Simulation summary

WNiP (P6̄2m, #189), -3.6% [0001] uniaxial strain | DFT (r2SCAN) | density of states within about 0.2 eV of the Fermi level 0.672 states/eV per atom | energy relative to the unstrained cell 9.691 meV/atom | uniaxial stress, positive in tension -6.079 GPa
C-type La₂O₃ | DFT (r2SCAN) | strongest Raman line 299 cm-1 | strongest Raman line percent of area 51 | strongest Raman line efficiency 300 ×10⁻⁹ per cm per sr | total Raman efficiency 600 ×10⁻⁹ per cm per sr | mean electronic permittivity 3.99; vs expt.: La2O3 (P-3m1): electronic permittivity 4 (from refractive index squared)